Simulation summary

## LiY2RuO6 (C2/m)
PET-OMat-S+D3(BJ) (machine-learned potential) results
unit cell volume: 226.0 Å³
number of atoms in the cell: 20

## Be₃MgS₂Te₂ (Amm2, no. 38)
PET-OMAD-S (machine-learned potential) results
unit cell volume: 320.4 Å³
number of formula units Z: 2

## GeSc₂Te₄ (I4̄m2, no. 119)
SevenNet-l3i5 (machine-learned potential) results
unit cell volume: 411.6 Å³
number of atoms in the cell: 14

## FeSi-type manganese monosilicide
MACE-MPA-0 (a learned potential that was trained on PBE), at its own relaxed structure and not DFT's results
unit cell volume: 94.16 Å³
number of formula units Z: 4

## Ti4Ni4In2BiSb (I-4)
r²SCAN results
unit cell volume: 419.0 Å³
number of atoms in the cell: 24

## TaC (tantalum monocarbide) (P3m1, no. 156)
PET-OMAD-S (machine-learned potential) results
unit cell volume (10 atoms): 137.6 Å³

## CaIn2I4 (C2/m)
PET-MAD-S 1.6 (machine-learned potential) results
unit cell volume (14 atoms): 585.3 Å³

## barium lead titanium oxide BaPbTi₂O₆ (P4/mmm, no. 123)
LDA results
unit cell volume (Z = 1): 120.6 Å³

## rocksalt vanadium mononitride (Fm3̄m, no. 225)
GGA-PBE results
unit cell volume (Z = 4): 69.70 Å³
volume per atom: 8.713 Å³

## Pd-Ni-In compound PdNi₂In (I4̄m2, no. 119)
r²SCAN results
unit cell volume: 111.0 Å³
number of atoms in the cell: 8
volume per atom: 13.87 Å³

## La-Pt-Al compound LaPt₂Al₂ (P4/nmm, no. 129)
GGA-PBEsol results
unit cell volume (Z = 2): 190.6 Å³
volume per atom: 19.06 Å³

## hafnium tantalum carbide HfTaC (P3m1, no. 156)
SevenNet-l3i5 (machine-learned potential) results
unit cell volume (3 atoms): 45.49 Å³